First-principles data

* Ca3Ti2Si4O14 (C2/c): r²SCAN+U shifted to the HSE06 gap n(589 nm) nearly ⊥ bc 1.75, refractive index along the b axis at 589 nm 1.77, RI at 589 nm (9° from the c axis) 1.85
* CuV2O6 (P-1): r2SCAN ΔHf -2.12 eV per atom